Task: estimate the HSE result for tetragonal Pt4Zn3Al in I4/mmm, No. 139.
Answer: volume of the unit cell 228.2 Å³ and number of formula units Z 2

Q: What does r2SCAN+U give for rhombohedral BiGaO3 in R3c, No. 161?
A: The volume of the unit cell (hexagonal axes, Z = 6) is 363.9 Å³ and the volume per atom is 12.13 Å³.

Q: What does PET-OMat-S (machine-learned potential) give for hexagonal PbZrTe3 in P6_3/mmc, No. 194?
A: The volume of the unit cell is 332.2 Å³ and the number of formula units Z is 2.

Task: estimate the SevenNet-l3i5 (machine-learned potential) result for cubic ZnRh2O4 in Fd-3m, No. 227.
Answer: volume of the unit cell 647.6 Å³ and number of atoms in the cell 56